## monoclinic Fe1 Mn1 O3 [Cc, #9], double counting: following, kelvin: 600
PBEsol+DMFT at 600 K, paramagnetic results
paramagnet's gap by DMFT: 1.2 eV
paramagnet's largest lasting local moment along one axis by DMFT: 4.7 μB
largest instantaneous local moment along one axis by DMFT: 4.74 μB

## trigonal La2 O2 Se1 [P-3m1, #164]
DFT (PBEsol) results
bulk modulus: 101 GPa